| compound | symmetry | theory | remark | result |
|---|---|---|---|---|
| thallium platinum sulfide Tl2PtS2 | #36 | r2SCAN+rVV10 | - | cell volume (Z = 4) 487.6 Å³; volume per atom 24.38 Å³ |
| KPdTl intermetallic | #11 | r2SCAN meta-GGA | - | unit-cell volume 177.2 Å³; number of formula units Z 2 |
| magnesium zirconium oxide MgZr2O5 | #63 | SevenNet-l3i5 (machine-learned potential) | - | volume of the conventional unit cell (32 atoms) 446.6 Å³ |
| Pd4SiGe3 | #6 | DFT (PBEsol) | - | unit cell volume 124.1 Å³; number of atoms in the cell 8 |
| Li7Mg | P-6m2 | DFT (PBEsol) | doubtful: the k-mesh, or the interpolation on it, may be too coarse | volume of the conventional unit cell (8 atoms) 160.8 Å³; volume per atom 20.10 Å³ |
| potassium bismuth hafnium oxide KBiHf2O6 | #225 | DFT (PBE) | - | conventional cell volume 568.5 Å³; number of atoms in the cell 40; volume per atom 14.21 Å³ |
| barium strontium gallium silicide BaSr2Ga2Si2 | #71 | PET-OMat-S (machine-learned potential) | - | volume of the unit cell (14 atoms) 400.1 Å³ |
| Ta4Ag intermetallic | #87 | r2SCAN meta-GGA | - | unit cell volume (Z = 2) 179.9 Å³ |
| Mo3PtSe2S2Te4 | #8 | PET-MAD-S 1.6 (machine-learned potential) | - | unit cell volume (24 atoms) 546.6 Å³ |
| ZnSiO3 | #12 | r2SCAN meta-GGA | - | unit-cell volume 188.8 Å³; number of atoms in the cell 20 |
| HfZrO4 | P21/m | DFT (PBE) | - | unit cell volume (12 atoms) 137.3 Å³; volume per atom 11.44 Å³ |
| LiPtBi intermetallic | #194 | r2SCAN+rVV10 | - | cell volume V 115.0 Å³; number of formula units Z 2 |